Simulation summary

compound	symmetry	functional	result
Mg3Mn2O8	Cmce	r²SCAN+U	unit cell volume (Z = 4) 560.0 Å³
Ti2Ge2N	P63/mmc	DFT (r2SCAN)	conventional cell volume (Z = 2) 139.3 Å³; volume per atom 13.93 Å³
B2 WMo	-	DFT (PBE)	unit cell volume 31.84 Å³; number of atoms in the cell 2
NaZn2(BO3)Cl2	R32	r²SCAN+rVV10	conventional cell volume (hexagonal axes, 27 atoms) 512.7 Å³; volume per atom 18.99 Å³
NaHfF5	Pnma	DFT (r2SCAN)	unit cell volume 396.8 Å³; number of formula units Z 4
TaOI2F	Immm	r²SCAN+rVV10	unit cell volume 264.8 Å³; number of atoms in the cell 10
HfMn2Zn3	P4/mmm	DFT (r2SCAN)	volume of the conventional unit cell 92.11 Å³; number of atoms in the cell 6
Sc4AsTe4	C2/m	DFT (LDA)	volume of the conventional unit cell (18 atoms) 444.0 Å³; volume per atom 24.67 Å³
nickel	Fd-3m	EAM (force field)	unit-cell volume 279.0 Å³; number of atoms in the cell 24
1T-stannic selenide	P-3m1	HSE06+D3	unit-cell volume 73.95 Å³; number of formula units Z 1
Ti2Nb3N5	C2/m	CHGNet 0.3.0 (machine-learned potential)	unit cell volume (Z = 2) 209.2 Å³; volume per atom 10.46 Å³
VMo5Si2	P-4m2	DFT (r2SCAN)	volume of the conventional unit cell 114.4 Å³; number of atoms in the cell 8